First-principles data

tetragonal Zr₂Ni₂GaBi (I4̄2d) by r2SCAN => Tr(ε_∞)/3 20.48
HgZnSe2 (Pmn21) by r2SCAN => Tr(ε_∞)/3 9.10, average total dielectric constant (electronic + ionic) 15.5, mean energy ⟨ħω⟩ of the polar phonon modes 18 meV, average phonon energy ⟨ħω⟩ 16 meV